First-principles data

## EuIrGe3 (space group I4mm)
rev-vdW-DF2 results
conventional cell volume: 197.7 Å³
number of atoms in the cell: 10

## Ge$_2$Bi$_2$S$_5$ (space group P$\bar{3}$m1, No. 164)
BEEF-vdW results
unit-cell volume (9 atoms): 226.3 Å³